Computed values

r²SCAN predicts that AlHo3N (No. 221) has a cell volume V (5 atoms) of 105.1 Å³.
r2SCAN+rVV10 predicts that HLa5N4 (No. 12) has a unit cell volume (Z = 2) of 366.0 Å³.
r²SCAN predicts that Re4Al3Si5 (Pmm2) has a volume of the unit cell of 159.6 Å³ and a number of atoms in the cell of 12.
GGA-PBE gives AlBBaCO6 (No. 161) a conventional cell volume (hexagonal axes) of 717.6 Å³, a number of atoms in the cell of 60 and a volume per atom of 11.96 Å³.
PET-MAD-S 1.6 (machine-learned potential) gives BiInN2 (No. 123) a cell volume V (Z = 1) of 58.88 Å³ and a volume per atom of 14.72 Å³.
r²SCAN predicts that Bi2Cu2O2TeSe (P4mm) has a cell volume V of 147.5 Å³, a number of atoms in the cell of 8 and a volume per atom of 18.44 Å³.
LAK predicts that HfMn (No. 187) (remark: not the ground state) has a volume of the conventional unit cell of 40.35 Å³, a number of atoms in the cell of 2 and a volume per atom of 20.18 Å³.
r²SCAN predicts that GaMgSn2 (No. 65) has a cell volume (8 atoms) of 184.9 Å³.
r2SCAN+rVV10 predicts that InTeZn (No. 164) has a volume of the unit cell of 186.2 Å³ and a number of atoms in the cell of 6.
rev-vdW-DF2 predicts that Mg3Zn3S4Te2 (P3m1) has a volume of the conventional unit cell of 292.5 Å³ and a number of formula units Z of 1.
GGA-PBEsol predicts that AlGa2NiRh2Ti3 (No. 38) has a cell volume V (Z = 2) of 257.0 Å³ and a volume per atom of 14.28 Å³.
MACE-MPA-0 (machine-learned potential) gives Mg2ScAu (F-43m) a cell volume (16 atoms) of 317.4 Å³.
r²SCAN gives Na2BaAgH5 (I4/mcm) a volume of the unit cell (Z = 4) of 526.3 Å³.
HISS+SOC gives Pd7Zn (No. 225) a conventional cell volume (32 atoms) of 471.3 Å³.
PET-MAD-S 1.6 (machine-learned potential) gives CdGaPt2 (No. 69) a conventional cell volume (Z = 4) of 256.4 Å³.
r²SCAN gives Mg6PtCu5 (Cmmm) a unit cell volume of 366.0 Å³, a number of formula units Z of 2 and a volume per atom of 15.25 Å³.
vdW-DF-C09 predicts that CsKLi2Cd2O4 (Cm) has a unit cell volume (20 atoms) of 325.7 Å³.
r2SCAN+U gives CuO3Tc (No. 9) a unit cell volume (Z = 4) of 210.4 Å³.
AM05 gives α-aluminum oxide hydroxide a unit cell volume (Z = 4) of 117.6 Å³.
GGA-PBE gives ScInGe2O7 (C2) a unit-cell volume (Z = 2) of 289.4 Å³.
r²SCAN gives Cs2PbO3 (Cmcm) a cell volume of 543.3 Å³ and a number of formula units Z of 4.
BLYP gives Ge2O6SnTi (No. 123) a unit cell volume (10 atoms) of 129.5 Å³.
r²SCAN gives LuGe2 (I41/amd) a volume of the conventional unit cell of 482.2 Å³ and a number of atoms in the cell of 24.
r2SCAN+rVV10 gives β-ReCl4 (P2/c) a volume of the unit cell of 474.8 Å³, a number of formula units Z of 4 and a volume per atom of 23.74 Å³.